Calculated properties

## C40 TaGe2(10-10)/cubic GaP(110) contact
r²SCAN+rVV10 with HSE06 band edges results
remark: this method failed a lab check: a barrier's change between two metals on one substrate
Schottky barrier Φ_n: 1.43 eV
Schottky barrier Φ_p: 0.783 eV

## In0.75Ga0.25As/GaAs0.0625Sb0.9375 heterojunction, pseudomorphic on AlAs0.25Sb0.75(001)
HSE06 + SOC results
CBO (second layer relative to the first layer): 0.835 eV
VBO (first layer relative to the second layer): -0.563 eV
calculated band gap E_g of the first layer: 0.319 eV
calculated band gap E_g of the second layer: 0.592 eV

## tetragonal Ca4Rh [I4_1/amd]
r2SCAN results
formation energy from the elements: -0.25 eV per atom

## trigonal BaCl6CrK [P-31c]
r²SCAN+U+rVV10 results
m*_DOS (electrons): 6.2 m_e
effective density of states in the conduction band at 300 K: 3.9e+20 per cm³
energy separation to the next conduction band of the same spin: 0.00 eV
energy distance to the bottom of the conduction band of opposite spin: 1.33 eV
effective mass (holes): 14 m_e
m_h* (DOS): 12 m_e

## cubic B2N4Sr3 [Pm-3m]
r2SCAN results
static dielectric constant: 14.4

## ErSCl [Pmmn]
r²SCAN+rVV10 shifted to the HSE06 gap results
refractive index along the a axis at 589 nm: 2.15
refractive index along the b axis at 589 nm: 2.27
n_c(589 nm): 2.05

## trigonal CrO6TbTe [P-31c], at 300 kelvin
r²SCAN+U results
median free path of the heat carriers: 47 nm
median speed of heat-carrying phonons: 2.9 km/s
median relaxation time of heat-carrying phonons: 15 ps

## monoclinic lithium azide (LiN3) [C2/m]
r²SCAN+rVV10 results
magnetic moment: 0.00 μ_B/atom

## Na6FeCl8 [Fm-3m]
r²SCAN+U shifted to the HSE06 gap results
optical absorption edge at 10 μm⁻¹ (direct transitions only): 6.05 eV
absorption coefficient at 589 nm from direct transitions: 0.00 per μm
photovoltaic efficiency limit of a 0.5 μm film from direct optical transitions: 0.0 %

## tetragonal FLaSe2Sr [P4/nmm]
r²SCAN+rVV10 shifted to the HSE06 gap results
calculated absorption onset energy minus bandgap: 0.05 eV
optical absorption edge at 10 μm⁻¹ (direct transitions only): 3.07 eV
absorption coefficient at 589 nm from direct transitions: 0.40 per μm
photovoltaic efficiency limit of a 0.5 μm film from direct optical transitions: 11.0 %

## orthorhombic CrFeO4Zn [Imma]
r²SCAN+U results
calculated density: 5.34 g/cm3
ΔE vs. competing phases: 0 meV per atom

## tetragonal NbPdTa [P4/nmm]
PET-MAD-S 1.6 (machine-learned potential) results
formation energy from the elements: -0.23 eV per atom

## monoclinic Nb3S2Te4 [C2/m]
r²SCAN+rVV10 results
density of states at the Fermi level with spin-orbit coupling: 0.30 per eV per atom

## monoclinic GaNaP [C2/m]
HSE06 results
calculated E_gap: 1.03 eV

## KZnAs [P63/mmc], (0001) surface
r²SCAN+rVV10 results
surface ionization potential (IP): 1.05 eV

## orthorhombic Ag9Cu [Cmmm]
r2SCAN results
number of 3d electrons per copper atom in filled states: 9.9
mean energy of the filled copper 3d states measured from the Fermi level: -2.38 eV
number of 4d electrons per silver atom in filled states: 9.9
mean energy of the filled silver 4d states measured from the Fermi level: -4.82 eV